First-principles data

formula; symmetry; method; remark; result
LaAlGe; I4_1md, tetragonal; revPBE; -; "unit-cell volume 290.7 Å³; number of atoms in the cell 12; volume per atom 24.22 Å³"
CaPdH; Pmma; r²SCAN; -; "conventional cell volume 90.84 Å³; number of formula units Z 2; volume per atom 15.14 Å³"
Fe2AsPTe2; P-1, triclinic; GGA-PBEsol; -; "volume of the conventional unit cell 200.8 Å³; number of formula units Z 2; volume per atom 16.74 Å³"
Zn2TeS; Cm, monoclinic; r²SCAN; -; "volume of the unit cell 380.0 Å³; number of atoms in the cell 16"
Nb2Mo3; I4/mmm, tetragonal; GGA-PBEsol; -; "conventional cell volume 161.1 Å³; number of atoms in the cell 10"
Cs2TiF6; Fm-3m, cubic; r²SCAN+U; -; unit-cell volume (36 atoms) 739.1 Å³
CaZnBi2; P4/nmm, tetragonal; r²SCAN+rVV10; -; "cell volume V 216.5 Å³; number of formula units Z 2"
HfFeNi4; R3m; HSE12s; doubtful: the cell isn't fully relaxed; "unit cell volume (hexagonal axes) 243.7 Å³; number of formula units Z 3"